formula  space group  method  result
AuGaNp  P63/mmc  r²SCAN  V_zz(Ga) 9.53 ×10²¹ V/m²; EFG asymmetry parameter η at the Ga site 0.02; modulus of the gallium nuclear quadrupole coupling e²Qq/h 39.4 MHz; highest-frequency Ga NQR line 19.7 MHz
Au3Ba5Ca  P2/m  r²SCAN  V_zz(Ca) 2.83 ×10²¹ V/m²; EFG asymmetry parameter η at the Ca site 0.55; modulus of the calcium nuclear quadrupole coupling e²Qq/h 2.79 MHz; highest-frequency Ca NQR line 0.579 MHz
Ca2GaMnSe5  Cmc21  r²SCAN  V_zz(Mn) 1.19 ×10²¹ V/m²; EFG asymmetry parameter η at the Mn site 0.15; modulus of the manganese nuclear quadrupole coupling e²Qq/h 9.52 MHz; highest-frequency Mn NQR line 2.84 MHz; V_zz(Ga) -3.84 ×10²¹ V/m²; EFG asymmetry parameter η at the Ga site 0.37
InNa3Se8U3  R-3m  r2SCAN+rVV10  V_zz(Na) 0.16 ×10²¹ V/m²; EFG asymmetry parameter η at the Na site 0.74; modulus of the sodium nuclear quadrupole coupling e²Qq/h 0.396 MHz; highest-frequency Na NQR line 0.215 MHz; V_zz(In) -0.90 ×10²¹ V/m²; EFG asymmetry parameter η at the In site 0.00
C18H11BrCl2N2O  P-1  r2SCAN+rVV10  V_zz(O) 14.6 ×10²¹ V/m²; EFG asymmetry parameter η at the O site 0.38; modulus of the oxygen nuclear quadrupole coupling e²Qq/h 9.06 MHz; highest-frequency O NQR line 2.65 MHz; V_zz(Br) 71.2 ×10²¹ V/m²; EFG asymmetry parameter η at the Br site 0.06
Ba2Ga6PtRh  R-3m  r²SCAN  V_zz(Ba) -9.73 ×10²¹ V/m²; EFG asymmetry parameter η at the Ba site 0.00; modulus of the barium nuclear quadrupole coupling e²Qq/h 55.5 MHz; highest-frequency Ba NQR line 27.7 MHz; V_zz(Ga) -9.71 ×10²¹ V/m²; EFG asymmetry parameter η at the Ga site 0.56
BaN3V  Cmcm  r²SCAN  V_zz(Ba) 3.57 ×10²¹ V/m²; EFG asymmetry parameter η at the Ba site 0.52; modulus of the barium nuclear quadrupole coupling e²Qq/h 20.4 MHz; highest-frequency Ba NQR line 10.6 MHz; V_zz(V) 2.68 ×10²¹ V/m²; EFG asymmetry parameter η at the V site 0.85
MgIn2Sn3  Cmmm  r²SCAN  V_zz(Mg) 0.47 ×10²¹ V/m²; EFG asymmetry parameter η at the Mg site 0.94; modulus of the magnesium nuclear quadrupole coupling e²Qq/h 2.25 MHz; highest-frequency Mg NQR line 0.599 MHz; V_zz(In) 9.00 ×10²¹ V/m²; EFG asymmetry parameter η at the In site 0.25
AgAlS4Sb  Imma  r²SCAN  V_zz(Sb) -2.53 ×10²¹ V/m²; EFG asymmetry parameter η at the Sb site 0.83; modulus of the antimony nuclear quadrupole coupling e²Qq/h 33.3 MHz; highest-frequency Sb NQR line 9.06 MHz
Ca3Cl8Cs2  C2/m  r2SCAN+rVV10  V_zz(Cs) -7.13 ×10²¹ V/m²; EFG asymmetry parameter η at the Cs site 0.30; modulus of the cesium nuclear quadrupole coupling e²Qq/h 0.591 MHz; highest-frequency Cs NQR line 0.126 MHz
CInLaY2  P4/mmm  r²SCAN  V_zz(In) 3.85 ×10²¹ V/m²; EFG asymmetry parameter η at the In site 0.00; modulus of the indium nuclear quadrupole coupling e²Qq/h 71.9 MHz; highest-frequency In NQR line 12.0 MHz; V_zz(C) -0.30 ×10²¹ V/m²; EFG asymmetry parameter η at the C site 0.00
Co5Li4O12Sn  C2/m  r2SCAN+U  V_zz(Li) 0.057 ×10²¹ V/m²; EFG asymmetry parameter η at the Li site 0.28; modulus of the lithium nuclear quadrupole coupling e²Qq/h 0.055 MHz; highest-frequency Li NQR line 0.028 MHz; V_zz(Sn) 5.93 ×10²¹ V/m²; EFG asymmetry parameter η at the Sn site 0.03
GdO4V  I41/a  r²SCAN  V_zz(Gd) -7.80 ×10²¹ V/m²; EFG asymmetry parameter η at the Gd site 0.00; modulus of the gadolinium nuclear quadrupole coupling e²Qq/h 239 MHz; highest-frequency Gd NQR line 120 MHz; V_zz(V) 4.64 ×10²¹ V/m²; EFG asymmetry parameter η at the V site 0.00
Cs4H4Te2O10·10H2O  P-1  r²SCAN  V_zz(Te) 14.2 ×10²¹ V/m²; EFG asymmetry parameter η at the Te site 0.45
MnPtHfO6  P42nm  r2SCAN+U  V_zz(Mn) 1.97 ×10²¹ V/m²; EFG asymmetry parameter η at the Mn site 0.88; modulus of the manganese nuclear quadrupole coupling e²Qq/h 15.7 MHz; highest-frequency Mn NQR line 4.23 MHz; V_zz(Hf) -12.5 ×10²¹ V/m²; EFG asymmetry parameter η at the Hf site 0.89
S3Se2Sn6Te  C2/m  r2SCAN+rVV10  V_zz(Te) -13.0 ×10²¹ V/m²; EFG asymmetry parameter η at the Te site 0.43; V_zz(Se) -5.46 ×10²¹ V/m²; EFG asymmetry parameter η at the Se site 0.67